When Sr3MgZn intermetallic (space group Cmcm, orthorhombic) is calculated with r2SCAN, the spectral position of the reflectivity minimum is 520 nm and the R_min at the reflectivity dip is 48 %.